Within GGA-PBEsol, AlAs2Ga2P (I-4m2, No. 119) (at 2 GPa) is found to have a lowest ω_opt(Γ) (< 0 if imaginary) of 74.14 cm⁻¹, an average lattice thermal conductivity at 300 K of 36.38 W/mK, a lattice thermal conductivity perpendicular to the c axis at 300 K of 40.04 W/mK and a lattice thermal conductivity (κ_xx + κ_yy + κ_zz)/3 at 300 K with one isotope per element of 37.20 W/mK.
As2O6PaRb (R-3, No. 148) was studied in r²SCAN, where its As 4s electron count per atom (filled states) equals 1.3, its occupied As 4s band center relative to the valence band maximum equals -6.85 eV, its As 4p electron count per atom (filled states) equals 1.8, its occupied As 4p band center relative to the valence band maximum equals -3.52 eV, its O 2p electron count per atom (filled states) equals 4.8 and its occupied O 2p band center relative to the valence band maximum equals -2.67 eV.
LaAl4 (I4/mmm) was studied in TPSS (remark: doubtful: it includes the strain energy of another functional's geometry), where its heat of formation equals -0.33 eV per atom. In the lab, LaAl4 (β') shows a formation enthalpy of -176 kJ/mol.
Within HSE, SrGeF (R-3m) is found to have a cell volume per atom of 21.0 Å3/atom.